Calculated properties

MACE-MPA-0 (machine-learned potential) run on Hf₃TiO₈ [P2/m] finished: cell volume V (12 atoms) = 146.5 Å³
DFT (r2SCAN) run on NbMnAl₂ [P4/mmm] finished: cell volume (Z = 1) = 62.36 Å³, volume per atom = 15.59 Å³